{"compound": "BaHfF₆ (barium hexafluorohafnate)", "space_group": "Cmme", "system": "neutral missing fluorine atom, Wyckoff position 8m (0, 0.07, 0.16), F-rich conditions", "method": "DFT (r2SCAN)", "unrelaxed formation energy E_f [eV]": 6.51, "Δμ_tot [Bohr magnetons]": 1}
{"compound": "Al₂SrGe₂", "space_group": "P3̄m1", "system": "neutral missing strontium atom, strontium-rich environment", "method": "DFT (r2SCAN)", "unrelaxed formation energy E_f [eV]": 3.57}
{"compound": "Ca3IrO6", "space_group": "P21/c", "system": "neutral O vacancy, site 4e at 0.4 0.22 0.07, O-rich", "method": "DFT (r2SCAN)", "unrelaxed formation energy E_f [eV]": 4.04}
{"compound": "ScNi2Si2", "space_group": "I4/mmm", "system": "neutral Si vacancy, Si-rich", "method": "DFT (r2SCAN)", "unrelaxed formation energy E_f [eV]": 2.99, "Δμ_tot [Bohr magnetons]": 0.0}